Formula	Space group	Theory	Remark	Result
Al2BiP	I-42d	r2SCAN+rVV10	-	electron density-of-states effective mass 0.50 mₑ; Nc at 300 K 8.8e+18 per cm³; E_CB2 − E_CB1 0.00 eV; hole effective mass 0.55 mₑ; valence band DOS mass 0.69 mₑ; hole effective density of states (Nv) at 300 K 1.5e+19 per cm³
ZrVCo	Imma	r2SCAN meta-GGA	-	resistivity–mean free path product along the worst axis 12.8 ×10⁻¹⁶ Ω m²
TiRh4Al5	P4/mmm	r2SCAN meta-GGA	-	average volume per atom 14 Å3/atom
YbIn2Se4	Cccm	r2SCAN + SOC	The undoped crystal's own electrons and holes change the coefficient by 10 μV/K or more up to 10²¹ per cm³ at 300 K, up to 10²¹ at 600 K and up to 10²¹ at 900 K, and the second set's often at heavier doping and lower temperature too. Those values, of which some even have their sign reversed, hang on the overlap, and on giving electrons and holes the same relaxation time. r2SCAN can close a real gap. HSE06 gives these bands a gap of 0.88 eV; The holes are so heavy that they may hop rather than move in bands, which the calculation assumes	Seebeck coefficient at zero doping and 300 K with 1/τ(E) ∝ DOS(E) -92 μV K⁻¹; Seebeck coefficient at zero doping and 600 K with 1/τ(E) ∝ DOS(E) -81 μV K⁻¹; Seebeck coefficient at zero doping and 900 K with 1/τ(E) ∝ DOS(E) -66 μV K⁻¹